According to DFT-r2SCAN, Zr2CrCoIr2Al2 [P-4m2, No. 115] has an occupation n_5d per Ir atom of 8.0, a mean energy of the filled iridium 5d states measured from the Fermi level of -3.40 eV, an occupation n_3p per Al atom of 2.5 and a mean energy of the filled aluminum 3p states measured from the Fermi level of -3.50 eV.
At the r²SCAN+rVV10 level, C9H14F6N3P [P-1] shows an occupation n_2p per C atom of 2.8, an occupied C 2p band center relative to the valence band maximum of -4.79 eV, an occupation n_1s per H atom of 0.6, an occupied H 1s band center relative to the valence band maximum of -5.02 eV, an occupation n_3p per P atom of 0.8 and an occupied P 3p band center relative to the valence band maximum of -7.61 eV.
According to r²SCAN+rVV10, Ba2SnTe2F2 [P-4m2, No. 115] has an occupation n_5s per Te atom of 1.8, an occupied Te 5s band center relative to the valence band maximum of -10.63 eV, an occupation n_5p per Te atom of 4.8, an occupied Te 5p band center relative to the valence band maximum of -1.99 eV, an occupation n_2p per F atom of 5.7 and an occupied F 2p band center relative to the valence band maximum of -5.62 eV.
According to r²SCAN+rVV10, La5As4Se [Immm, No. 71] has an occupation n_5d per La atom of 1.9, an occupation n_4f per La atom of 0.2, a mean energy of the filled lanthanum 4f states measured from the Fermi level of -2.07 eV, an occupation n_4s per As atom of 1.5, a mean energy of the filled arsenic 4s states measured from the Fermi level of -10.27 eV and an occupation n_4p per As atom of 3.8.
At the r²SCAN+rVV10 level, AgInSbSe4 [Imma] shows an occupation n_4d per Ag atom of 9.8, a mean energy of the filled silver 4d states measured from the Fermi level of -3.76 eV, an occupation n_5s per In atom of 1.0, a mean energy of the filled indium 5s states measured from the Fermi level of -6.35 eV, an occupation n_5p per In atom of 1.6 and an occupation n_5s per Sb atom of 1.8.
At the DFT-r2SCAN level, Ca2TaIr3 [P63/mmc] shows an occupation n_5d per Ta atom of 4.0, a mean energy of the filled tantalum 5d states measured from the Fermi level of -2.88 eV, an occupation n_5d per Ir atom of 8.2 and a mean energy of the filled iridium 5d states measured from the Fermi level of -2.74 eV.
According to r²SCAN+rVV10, Se [P2_12_12_1, No. 19] has an occupation n_4p per Se atom of 4.1 and an occupied Se 4p band center relative to the valence band maximum of -3.02 eV.
According to DFT-r2SCAN, Ba3Ti2O7 [I4/mmm, No. 139] has an occupation n_5p per Ba atom of 5.9, an occupied Ba 5p band center relative to the valence band maximum of -10.36 eV, an occupation n_3d per Ti atom of 2.0, an occupied Ti 3d band center relative to the valence band maximum of -2.76 eV, an occupation n_2p per O atom of 5.1 and an occupied O 2p band center relative to the valence band maximum of -1.77 eV.
At the r²SCAN+U level, TlSr4Fe2O9 [Fmm2] shows an occupation n_2p per O atom of 5.2 and a mean energy of the filled oxygen 2p states measured from the Fermi level of -2.44 eV.
At the DFT-r2SCAN level, Li2V2O3(PO4)2 [P2_12_12, No. 18] shows an occupation n_3d per V atom of 2.9, an occupied V 3d band center relative to the valence band maximum of -3.73 eV, an occupation n_3p per P atom of 1.0, an occupied P 3p band center relative to the valence band maximum of -4.78 eV, an occupation n_2p per O atom of 4.9 and an occupied O 2p band center relative to the valence band maximum of -2.61 eV.
According to DFT-r2SCAN, Sc3CoAu [Fmmm, No. 69] has an occupation n_3d per Sc atom of 1.9, a mean energy of the filled scandium 3d states measured from the Fermi level of -1.68 eV, an occupation n_3d per Co atom of 8.0, a mean energy of the filled cobalt 3d states measured from the Fermi level of -1.87 eV, an occupation n_5d per Au atom of 9.6 and a mean energy of the filled gold 5d states measured from the Fermi level of -5.20 eV.
According to DFT-r2SCAN, RhCu5 [C2/m, No. 12] has an occupation n_4d per Rh atom of 8.7, a mean energy of the filled rhodium 4d states measured from the Fermi level of -2.17 eV, an occupation n_3d per Cu atom of 9.8 and a mean energy of the filled copper 3d states measured from the Fermi level of -2.74 eV.
At the r²SCAN+rVV10 level, In2Te5(I) shows an occupation n_5s per In atom of 1.1, an occupied In 5s band center relative to the valence band maximum of -5.80 eV, an occupation n_5p per In atom of 1.7, an occupation n_5s per Te atom of 1.8, an occupied Te 5s band center relative to the valence band maximum of -10.74 eV and an occupation n_5p per Te atom of 4.2.
According to r²SCAN+rVV10, RhBi4Te [C2/c, No. 15] has an occupation n_4d per Rh atom of 8.4, a mean energy of the filled rhodium 4d states measured from the Fermi level of -2.89 eV, an occupation n_6s per Bi atom of 1.9, a mean energy of the filled bismuth 6s states measured from the Fermi level of -11.04 eV, an occupation n_6p per Bi atom of 2.9 and a mean energy of the filled bismuth 6p states measured from the Fermi level of -3.25 eV.
At the DFT-r2SCAN level, LaCrSe3 [Pnma, No. 62] shows an occupation n_5d per La atom of 1.8, an occupation n_4f per La atom of 0.2, an occupied La 4f band center relative to the valence band maximum of -2.27 eV, an occupation n_3d per Cr atom of 4.7, an occupied Cr 3d band center relative to the valence band maximum of -2.63 eV and an occupation n_4p per Se atom of 4.6.
According to DFT-r2SCAN, LaZrCo10 [Pmmm] has an occupation n_3d per Co atom of 7.8 and a mean energy of the filled cobalt 3d states measured from the Fermi level of -2.73 eV.